{"formula": "Cs₄NaNp₃Se₈", "sg": "No. 166", "xc": "r²SCAN+rVV10", "size of the spin moment per neptunium atom with spin-orbit interaction included [μB]": 3.16, "total spin magnetic moment with spin-orbit coupling [μB per formula unit]": 9.62}